Q: What does r2SCAN+U shifted to the HSE06 gap give for Mn3Co5O16 (Cm, no. 8)?
A: The calculated onset above band gap is 0.05 eV, the onset of direct absorption at 10 per μm is 2.36 eV, the direct absorption at 589 nm is 0.00 per μm and the efficiency of an ideal solar cell 0.5 μm thick by direct absorption is 18.5 %.

Q: What does r²SCAN give for PaZn2Cs3O6 (P-3m1, no. 164)?
A: The energy above hull is 4 meV/atom, the cohesive energy is 4.61 eV/atom, the density is 5.48 g/cm³ and the formation energy with spin-orbit coupling is -2.254 eV/atom.

Task: estimate the r²SCAN result for Ti4AlN3 MAX phase (at 300 K).
Answer: median free path (heat carriers) 51 nm, median speed (heat carriers) 4.0 km/s and median lifetime (heat carriers) 14 ps

Q: What does r²SCAN give for ZrGdBa2O6 (C2/m, no. 12)?
A: The site moments (Gd) is 6.72 μB.

Q: What does r²SCAN give for URb3Cs2O6 (C2/m, no. 12)?
A: The mean field temperature is 123 K and the Curie Weiss temperature is 122 K.

Task: estimate the r2SCAN with HSE06 band edges result for interstitial O in wurtzite ZnO (P63mc) (in the growth that favours it most) (remark: further charges may be stable).
Answer: formation energy with Fermi level at valence band top (charge 0) 2.96 eV, formation energy with Fermi level at valence band top (charge -1) 5.61 eV and formation energy with Fermi level at valence band top (charge -2) 7.90 eV

Q: What does r2SCAN shifted to the HSE06 gap give for LiGaCl4 (P21/c)?
A: The onset of direct absorption at 1 per μm is 6.10 eV, the calculated onset above band gap is 0.05 eV, the onset of direct absorption at 10 per μm is 6.56 eV, the direct absorption at 589 nm is 0.00 per μm and the efficiency of an ideal solar cell 0.5 μm thick by direct absorption is 0.0 %.

Q: What does r2SCAN+U give for CoAsO4 (Imma, no. 74)?
A: The mean electron effective mass is 1.30 electron masses.